Formula & Space group & System & Theory & Remark & Result \\
\hline
ordered HgSe$_{0.75}$S$_{0.25}$ & Pmn2$_{1}$, no. 31 & - & r2SCAN+rVV10 & - & energy of formation -0.22 eV per atom \\
Y$_{2}$ZrPd$_{9}$ intermetallic & P4/mmm, no. 123 & neutral palladium vacancy (VPd) (site 2 of 4), periodic cell with 24 atoms & r2SCAN+SOC & - & density of states within about 0.4 eV of the Fermi level 0.287 states/eV per atom \\
magnesium gold fluoride MgAu$_{2}$F$_{8}$ & P2$_{1}$/c, no. 14 & n-type conduction & r2SCAN + SOC & - & highest power factor over relaxation time (300 K) 21 ×10¹⁰ W/(m K² s); highest power factor over relaxation time (600 K) 33 ×10¹⁰ W/(m K² s); highest power factor over relaxation time (900 K) 35 ×10¹⁰ W/(m K² s) \\
tetragonal YMn₄Fe₈ & No. 139 & - & r2SCAN & - & plasma frequency 2.05 eV; rms Fermi velocity 1.74 ×10⁵ m/s; resistivity times mean free path 21.7 ×10⁻¹⁶ Ω m²; lowest plasma frequency 1.28 eV; highest plasma frequency 3.06 eV; resistivity times mean free path along best axis 10.4 ×10⁻¹⁶ Ω m² \\
gallium tantalum selenide GaTa$_{52}$Se$_{27}$ & P1, no. 1 & - & r2SCAN+D4 & - & net moment 0.00 μB per atom \\
holmium vanadium boride HoVB$_{4}$ & Pbam, no. 55 & - & r2SCAN & - & shear modulus 208 GPa; Young's modulus 475 GPa \\
zinc gallium tin nitride ZnGa$_{2}$SnN$_{4}$ & I$\bar{4}$2m, no. 121 & in the unit cell of ZnGa$_{2}$GeN$_{4}$ & HSE06 & - & calculated band gap 2.42 eV \\
calcium cerium phosphide CaCe$_{3}$P$_{4}$ & Cmmm, no. 65 & - & r2SCAN & - & field gradient Vzz (Ca) 0.25 ×10²¹ V/m²; field gradient's asymmetry (Ca) 0.48; quadrupole coupling size (Ca) 0.247 MHz; highest NQR line (Ca) 0.052 MHz \\
rubidium gallium chloride Rb$_{4}$GaCl$_{5}$ & I4, no. 79 & - & r2SCAN+rVV10 & - & mean electron mass 0.86 electron masses \\
BiFeVO5 & P-1 & - & HSE06 & - & electronic permittivity 4.68; refractive index 2.16; birefringence 0.158; reflectance below the gap 0.135; electronic polarisability 14.5 Å³ per formula unit \\
NiCu & Cmmm & - & r2SCAN & - & mean interband ε2 from 800 to 2500 nm 39 \\
botallackite (dicopper chloride trihydroxide) & - & calculated at 300 K & r2SCAN+rVV10 & - & lattice thermal conductivity 4.5 W/(m K); isotopically pure lattice thermal conductivity 4.6 W/(m K); lattice thermal conductivity in 100 nm grains 3.5 W/(m K); lattice thermal diffusivity 1.9 mm²/s; isochoric heat capacity 2.43 MJ/(m³ K) \\
palladium diantimonide & Pa$\bar{3}$, no. 205 & - & PBEsol + SOC & - & highest phonon energy 24 meV \\
cobalt telluride Co$_{3}$Te$_{8}$ & R$\bar{3}$, no. 148 & - & HSE06 & - & calculated gap of one spin 0.47 eV \\
Mg$_{2}$Pt$_{3}$Ga$_{2}$ intermetallic & R$\bar{3}$m, no. 166 & - & r2SCAN & - & absorption of a small sphere in water (400 to 700 nm) 21 μm²/μm³; absorption of a small sphere in water (700 to 1350 nm) 4.2 μm²/μm³ \\
Ir(001)/Al-terminated AlB$_{2}$(0001) interface & - & - & r2SCAN+rVV10 & this method failed its lab check & work of separation 6.19 J/m²; work of adhesion (at most twice the metal's surface energy) 6.19 J/m²; contact angle 42 degrees \\
scandium sesquiselenide & R$\bar{3}$, no. 148 & - & HSE06 + SOC & - & undoped conductivity over relaxation time (900 K) 0.00037 ×10¹⁸ per Ω m s \\
nickel aluminum tungsten oxide NiAlW$_{2}$O$_{8}$ & P1, no. 1 & - & r2SCAN+U & - & calculated band gap 1.41 eV \\
Pd8AgAl2 & Immm & - & r2SCAN & - & plasma frequency 4.20 eV; rms Fermi velocity 5.12 ×10⁵ m/s; resistivity times mean free path 15.8 ×10⁻¹⁶ Ω m²; lowest plasma frequency 4.14 eV; highest plasma frequency 4.25 eV; resistivity times mean free path along best axis 14.9 ×10⁻¹⁶ Ω m² \\
scheelite-type zirconium orthogermanate & - & +1.6% biaxial strain in (100), no Poisson relaxation & rigid-ion Morse (force field) & - & energy relative to the unstrained cell 8.869 meV/atom; mean in-plane stress, positive in tension 7.984 GPa \\
La6RuTe5 & C2/m & - & r2SCAN+rVV10 & - & elastic constant (C44) 37.9 GPa; elastic constant (C55) 40.7 GPa; elastic constant (C66) 28.9 GPa; elastic constant (C15) -13.6 GPa; elastic constant (C25) 13.9 GPa; elastic constant (C35) 0.3 GPa \\
TaB$_{2}$(10$\bar{1}$2) deposited on MgF$_{2}$(110) & - & - & r2SCAN+rVV10 & this method failed a lab check: work of separation & work of separation 1.26 J/m² \\
sodium lutetium oxide NaLuO$_{2}$ & P6$_{3}$/mmc, no. 194 & [1$\bar{1}$00] axis strained by +2%, remaining dimensions unchanged & r2SCAN & without LO-TO splitting & top optical phonon 509 cm⁻¹ \\
NiAs-type NbS & P63/mmc & - & r2SCAN & - & plasma frequency 6.36 eV; rms Fermi velocity 5.87 ×10⁵ m/s; resistivity times mean free path 7.90 ×10⁻¹⁶ Ω m²; lowest plasma frequency 6.17 eV; highest plasma frequency 6.45 eV; resistivity times mean free path along best axis 7.62 ×10⁻¹⁶ Ω m² \\